First-principles data

Within r2SCAN meta-GGA, Ba8NiIn2 [C2/m] is found to have a cell volume V of 1120 Å³ and a number of formula units Z of 2.
Within SevenNet-0 (machine-learned potential), Cd2 S1 Se1 [R3m] is found to have a cell volume V (hexagonal axes) of 337.1 Å³, a number of formula units Z of 3 and a volume per atom of 28.09 Å³.
Within SG4, GaAl3P2Bi2 [R3m] is found to have a cell volume V (hexagonal axes) of 609.7 Å³, a number of atoms in the cell of 24 and a volume per atom of 25.40 Å³.
gallium titanium ruthenium fluoride (Ga7Ti8RuF48) [P-1] was studied in r²SCAN+U, where its cell volume V (Z = 1) equals 807.0 Å³ and its volume per atom equals 12.61 Å³.
Ac2BeO4 [P21/c] was studied in HSE06 hybrid DFT, where its cell volume V (Z = 4) equals 382.2 Å³.
Within MACE-MPA-0 (machine-learned potential), barium zirconium telluride (BaZrTe3) [Cmmm] is found to have a cell volume V of 710.1 Å³, a number of atoms in the cell of 20 and a volume per atom of 35.50 Å³.
Within PET-OMAD-S (machine-learned potential), the Ca-Mg-Sn compound CaMgSn [P4/nmm] is found to have a cell volume V of 160.1 Å³ and a number of formula units Z of 2.
Within DFT-LDA, As4 Sc5 Te1 [Immm] is found to have a cell volume V (20 atoms) of 401.4 Å³.
GaAlSiO5 [P-1] was studied in r2SCAN meta-GGA, where its cell volume V (32 atoms) equals 306.9 Å³.
zinc platinum oxide (Zn15PtO16) [Cm] was studied in DFT (PBEsol), where its cell volume V equals 759.7 Å³ and its number of formula units Z equals 2.
Within PET-OMat-S (machine-learned potential), the Sr-Au-Ag-Al compound SrAu2AgAl2 [P-3m1] is found to have a cell volume V of 129.5 Å³ and a number of formula units Z of 1.
Within PET-OMAD-S (machine-learned potential), the Au-Ga compound Au3Ga [Pm-3m] is found to have a cell volume V of 66.81 Å³ and a number of formula units Z of 1.